DFT results

According to r2SCAN, Pb4SnSe5 (space group R-3m) has a calculated E_g of 0.42 eV.
At the r2SCAN level, F11 Pa2 V1 (space group C2/c) shows a calculated E_g of 0.00 eV.
At the r2SCAN level, a (100)-oriented Al2 Ga1 Mn1 surface (space group I4/mmm) (7.5-Å-thick slab) shows a calculated E_g of 0.00 eV.
According to HSE06, Cr3 Mg2 O8 (space group P-1) has a calculated E_g of 2.00 eV.
According to BLYP, epsilon-Ni3N has a calculated E_g of 0.00 eV.
At the LDA level, Pt4Zn2SiGe (space group Pm) shows a calculated E_g of 0.00 eV.
According to HSE06, Pb4La4Th5O20 (space group Cmcm) has a calculated E_g of 2.81 eV.
At the HSE06 level, C7H6N2O8 (space group C2) shows a calculated E_g of 3.30 eV.
According to r²SCAN+rVV10, Cs2Hg2SnCl4 (space group I4/mmm) has a calculated E_g of 0.00 eV.
According to HSE06, MnTiTe4 (space group P2/m) has a calculated E_g of 0.00 eV.
At the r2SCAN level, MgPdAu (space group Cm) shows a calculated E_g of 0.00 eV.
According to HSE06, Li3Pt2P (space group I41/amd) has a calculated E_g of 0.00 eV.
At the HSE06 level, In1 Pd5 Se1 (space group P4/mmm) shows a calculated E_g of 0.00 eV.
According to HSE06, K1 N1 O2 (space group P2_1/c) has a calculated E_g of 4.49 eV.
According to PBEsol, Cd2 Hg1 Te5 Zn2 (space group R3m) (R3m ordering, 30% unlike pairs) has a calculated E_g of 0.26 eV.
According to HSE06, C10H16Cl4Se (space group C2/c) has a calculated E_g of 4.71 eV.
At the HSE06 level, Bi1 La1 O6 Ru1 (space group P312) shows a calculated E_g of 1.33 eV.
According to PBEsol, As2 Bi1 Sb3 Y6 (space group C2/m) ((001)-plane biaxial strain: -1.5%) has a calculated E_g of 0.00 eV.
At the r²SCANh level, As2 Ba1 Ca1 Li2 (space group P-3m1) shows a calculated E_g of 1.36 eV.
At the HSEsol level, Hg1 Mg1 S2 (space group Pmc2_1) shows a calculated E_g of 2.10 eV.
According to PBEsol, Ge5 Pb3 (space group Amm2) (constrained to the Sn3Ge5 lattice) has a calculated E_g of 0.00 eV.
According to r2SCAN, C1 Ge1 Mn3 (space group Cmcm) has a calculated E_g of 0.00 eV.
At the HSE06 level, Pu1 Rb2 Sc1 Te4 (space group P2/m) shows a calculated E_g of 1.70 eV.
At the r2SCAN level, Ba2 Ge4 Rh5 (space group Fmmm) shows a calculated E_g of 0.00 eV.
At the HSE06 level, CuTa3O8 (space group P-1) shows a calculated E_g of 1.98 eV.
According to SCAN, hexagonal perovskite Ba5Nb4O15 has a calculated E_g of 3.20 eV. As measured, it has a band gap of 3.85 eV (layered perovskite).
At the HSE06 level, Ga1 In3 Pd4 Sn4 (space group P-43m) shows a calculated E_g of 0.00 eV.
At the HSE06 level, Se1 Si1 Zr1 (space group P4/nmm) shows a calculated E_g of 0.00 eV.
At the HSE06 level, Nb1 Pd1 S2 (space group P6_3/mmc) shows a calculated E_g of 0.00 eV.
At the OFR2 level, Al2 Be1 N4 Si1 (space group I-42m) shows a calculated E_g of 3.51 eV.
At the HSE06 level, NpTe (space group Pm-3m) shows a calculated E_g of 0.00 eV.
According to DD-r²SCANH, Ca2 F2 Te1 (space group P-3m1) ((11-20)-plane biaxial strain: -0.5%) has a calculated E_g of 3.28 eV.